{"compound": "As8 Au3 Ni1", "space_group": "R-3", "method": "r2SCAN", "elastic constant (C11) [GPa]": 170, "elastic constant (C12) [GPa]": 73.2, "elastic constant (C13) [GPa]": 81.5, "elastic constant (C33) [GPa]": 153, "elastic constant (C44) [GPa]": 55.8, "elastic constant (C14) [GPa]": 13.2}
{"compound": "B19 WIr", "method": "r2SCAN", "elastic constant (C11) [GPa]": 669, "elastic constant (C12) [GPa]": 201, "elastic constant (C13) [GPa]": 237, "elastic constant (C22) [GPa]": 704, "elastic constant (C23) [GPa]": 179, "elastic constant (C33) [GPa]": 629}
{"compound": "Ga3 La1 Ni2", "space_group": "Cmcm", "method": "r2SCAN", "elastic constant (C44) [GPa]": 60.3, "elastic constant (C55) [GPa]": 57.3, "elastic constant (C66) [GPa]": 52.5}
{"compound": "In2 Ni1 Pt2 Zn1 Zr3", "space_group": "Amm2", "method": "r2SCAN", "elastic constant (C11) [GPa]": 196, "elastic constant (C12) [GPa]": 105, "elastic constant (C13) [GPa]": 118, "elastic constant (C22) [GPa]": 243, "elastic constant (C23) [GPa]": 100, "elastic constant (C33) [GPa]": 244}
{"compound": "Ag2 Ga2 Ge1 O6", "space_group": "C2/m", "method": "r2SCAN", "elastic constant (C46) [GPa]": 1.2}
{"compound": "Ni1 O10 P2 Ti2", "space_group": "P21/c", "method": "r2SCAN+U", "elastic constant (C44) [GPa]": 78.2, "elastic constant (C55) [GPa]": 61.8, "elastic constant (C66) [GPa]": 78.3, "elastic constant (C15) [GPa]": 34.3, "elastic constant (C25) [GPa]": 17.1, "elastic constant (C35) [GPa]": 16.1}
{"compound": "Mo1 Ni1 Rh2", "space_group": "Pmmn", "method": "r2SCAN", "elastic constant (C44) [GPa]": 96.3, "elastic constant (C55) [GPa]": 96.2, "elastic constant (C66) [GPa]": 91.6}
{"compound": "S8 Zr21", "space_group": "I4/m", "method": "r2SCAN", "elastic constant (C16) [GPa]": -10.0}
{"compound": "Al1 Nb1 Ni1", "space_group": "Imma", "method": "r2SCAN", "elastic constant (C44) [GPa]": 123, "elastic constant (C55) [GPa]": 98.8, "elastic constant (C66) [GPa]": 119}
{"compound": "Al1 C2 Mn4 Si1", "space_group": "P-6m2", "method": "r2SCAN", "elastic constant (C11) [GPa]": 306, "elastic constant (C12) [GPa]": 123, "elastic constant (C13) [GPa]": 110, "elastic constant (C33) [GPa]": 355, "elastic constant (C44) [GPa]": 88.6}
{"compound": "S1 Se3 Sn3", "space_group": "P21/m", "method": "r2SCAN+rVV10", "elastic constant (C46) [GPa]": -4.9}
{"compound": "Hf1 Sn1 Zn2", "space_group": "P4/mmm", "method": "r2SCAN", "elastic constant (C11) [GPa]": 189, "elastic constant (C12) [GPa]": 77.5, "elastic constant (C13) [GPa]": 60.9, "elastic constant (C33) [GPa]": 179, "elastic constant (C44) [GPa]": 60.7, "elastic constant (C66) [GPa]": 60.6}
{"compound": "NiSc7Br12", "space_group": "R-3", "method": "r2SCAN+rVV10", "elastic constant (C11) [GPa]": 62.7, "elastic constant (C12) [GPa]": 17.4, "elastic constant (C13) [GPa]": 16.1, "elastic constant (C33) [GPa]": 63.6, "elastic constant (C44) [GPa]": 21.0, "elastic constant (C14) [GPa]": 2.8}
{"compound": "Hf3Ir2Sn3", "space_group": "P-62m", "method": "r2SCAN", "elastic constant (C11) [GPa]": 233, "elastic constant (C12) [GPa]": 109, "elastic constant (C13) [GPa]": 114, "elastic constant (C33) [GPa]": 195, "elastic constant (C44) [GPa]": 76.5}
{"compound": "Cr1 Rh6 Ta1", "space_group": "P4/mmm", "method": "r2SCAN", "elastic constant (C11) [GPa]": 484, "elastic constant (C12) [GPa]": 104, "elastic constant (C13) [GPa]": 188, "elastic constant (C33) [GPa]": 397, "elastic constant (C44) [GPa]": 188, "elastic constant (C66) [GPa]": 110}
{"compound": "Mn1 Mo5 Nb6", "space_group": "Immm", "method": "r2SCAN", "elastic constant (C11) [GPa]": 282, "elastic constant (C12) [GPa]": 111, "elastic constant (C13) [GPa]": 175, "elastic constant (C22) [GPa]": 342, "elastic constant (C23) [GPa]": 117, "elastic constant (C33) [GPa]": 299}
{"compound": "Ni1 Zn6 Zr2", "space_group": "P-3m1", "method": "r2SCAN", "elastic constant (C11) [GPa]": 191, "elastic constant (C12) [GPa]": 68.6, "elastic constant (C13) [GPa]": 100, "elastic constant (C33) [GPa]": 151, "elastic constant (C44) [GPa]": 51.8, "elastic constant (C14) [GPa]": 28.2}
{"compound": "Ga2 Ni1 Pd1 Sr1", "space_group": "I-4m2", "method": "r2SCAN", "elastic constant (C11) [GPa]": 97.5, "elastic constant (C12) [GPa]": 38.5, "elastic constant (C13) [GPa]": 65.2, "elastic constant (C33) [GPa]": 78.2, "elastic constant (C44) [GPa]": 30.2, "elastic constant (C66) [GPa]": 11.7}
{"compound": "As1 O5 Sb1", "space_group": "P212121", "method": "r2SCAN", "elastic constant (C44) [GPa]": 57.2, "elastic constant (C55) [GPa]": 67.2, "elastic constant (C66) [GPa]": 68.7}
{"compound": "Ta3VMo8", "space_group": "Immm", "method": "r2SCAN", "elastic constant (C11) [GPa]": 392, "elastic constant (C12) [GPa]": 207, "elastic constant (C13) [GPa]": 156, "elastic constant (C22) [GPa]": 396, "elastic constant (C23) [GPa]": 156, "elastic constant (C33) [GPa]": 432}
{"compound": "LiRuF6", "space_group": "R-3", "method": "r2SCAN", "elastic constant (C15) [GPa]": -1.0}
{"compound": "Ca1 Co1 F6 Li1", "space_group": "C2/c", "method": "r2SCAN+U", "remark": "elastically unstable", "elastic constant (C11) [GPa]": 111, "elastic constant (C12) [GPa]": 47.1, "elastic constant (C13) [GPa]": 53.2, "elastic constant (C22) [GPa]": 87.9, "elastic constant (C23) [GPa]": 60.1, "elastic constant (C33) [GPa]": 98.9}
{"compound": "KVOF3", "space_group": "C2/m", "method": "r2SCAN+U", "elastic constant (C44) [GPa]": 24.6, "elastic constant (C55) [GPa]": 15.5, "elastic constant (C66) [GPa]": 20.1, "elastic constant (C15) [GPa]": 2.2, "elastic constant (C25) [GPa]": 0.7, "elastic constant (C35) [GPa]": 0.9}
{"compound": "Ba3 P4 Sn2", "space_group": "P21/c", "method": "r2SCAN+rVV10", "elastic constant (C44) [GPa]": 37.1, "elastic constant (C55) [GPa]": 35.3, "elastic constant (C66) [GPa]": 26.4, "elastic constant (C15) [GPa]": -12.2, "elastic constant (C25) [GPa]": 11.4, "elastic constant (C35) [GPa]": -2.0}